Calculated properties

When Mn7Co in #229 is calculated with r²SCAN with spin–orbit coupling, the orbital moments (spins along a, Co) is 0.054 μB.
We ran r²SCAN with spin–orbit coupling on Na3Ba3BiAs2 in P-62m and found that its valence spin splitting is 0.00 meV and its conduction spin splitting is 0.00 meV.
When AlPO4 in #62 is calculated with r2SCAN, the shear modulus is 83 GPa and the Young's modulus is 193 GPa. In the lab, AlPO4 (berlinite, P3121) shows a shear modulus of 33 GPa (single crystal, 298 K, isotropic average).
When an In2Se3 (10-10)/AgBr (110) stack is calculated with r²SCAN+rVV10, the work of separation is 0.58 J/m², the shortest distance across is 2.52 Å and the interface dipole is -0.14 eV.
When Mg2HfTiO6 in R3 (-1.5% uniaxial strain along [0001]) is calculated with PBEsol, the static dielectric constant is 21.8.
We ran r²SCAN+rVV10 on ottemannite Sn2S3 and found that its shear modulus is 19.2 GPa, its Young's modulus is 47.7 GPa, its Poisson ratio is 0.24, its density is 4.67 g/cm³, its hydrostatic bulk modulus is 27.0 GPa and its universal anisotropy index is 1.5. Measurements on it find a density of 4.806 g/cm³ (ottemannite, calculated from X-ray cell).
We ran r²SCAN+U on MgMn5Ti(PO4)6 in #1 and found that its electron density of states mass is 7.8 m_e, its effective density of conduction states at 300 K is 5.4e+20 per cm³, its distance to the next conduction band of its spin is 0.92 eV, its distance to the conduction bottom of the other spin is 0.53 eV, its hole mass is 13 m_e and its hole density of states mass is 6.5 m_e.
We ran r2SCAN on Y2CuAuO4 in #187 (T/K = 300) and found that its cubic forces at classical thermal displacements percent of harmonic is 19, its four phonon percent of heat carrying phonons scattering is 12 and its tunnelling percent of conductivity is 1.